Simulation summary

Ca$_{3}$V$_{2}$N$_{5}$ (I4/mmm) by r²SCAN -> net spin moment 0.00 μ_B/atom